With r2SCAN, we obtain for Hf3Zr2As2 (space group C2/m) an energy of formation of -0.77 eV per atom. Calculations on electrons in the conduction band of monoclinic AgS₂Sb (space group C2/c) with r2SCAN + spin-orbit coupling yield a highest power factor over relaxation time (300 K) of 8.0 ×10¹⁰ W/(m K² s), a highest power factor over relaxation time (600 K) of 16 ×10¹⁰ W/(m K² s) and a highest power factor over relaxation time (900 K) of 23 ×10¹⁰ W/(m K² s). Calculations on amorphous Co₇₁B₂₉ alloy (at.%) with r2SCAN (remark: a learned potential made the glass) yield a harmonic heat capacity (500 K) of 0.515 J/(g K) and a harmonic heat capacity (600 K) of 0.526 J/(g K). Calculations on the In₀.₀₆₂₅Al₀.₉₃₇₅P₀.₉₃₇₅Sb₀.₀₆₂₅–Ge heterointerface, strained to Ge (110) with HSE06 + spin-orbit coupling (remark: this method failed a lab check: barrier for electrons) yield an electron barrier from the first layer into the second of 0.173 eV. Calculations on the Nb-Ru-Ir compound Nb₃Ru₂Ir (space group Cmmm) with r2SCAN yield a colour CIELAB (L*) of 83, a colour CIELAB (a*) of -1, a colour CIELAB (b*) of 2 and a colour CIELAB (C*) of 2. With r2SCAN, we obtain for scheelite-type BaMoO₄ (space group I4₁/a) a rms displacement along one axis (O, 0 K) of 6.6 pm, a rms displacement along one axis (O, 300 K) of 12.2 pm, a rms displacement along one axis (Mo, 0 K) of 3.8 pm, a rms displacement along one axis (Mo, 300 K) of 9.0 pm, a rms displacement along one axis (Ba, 0 K) of 3.8 pm and a rms displacement along one axis (Ba, 300 K) of 9.6 pm. Calculations on hafnium oxide (Hf₅O₂) (space group C2/c) with r2SCAN yield a bulk modulus of 168 GPa. With r2SCAN, we obtain for the Sr-Cu-Ga compound SrCu₂Ga (space group R3̄m) a calculated band gap of 0.00 eV.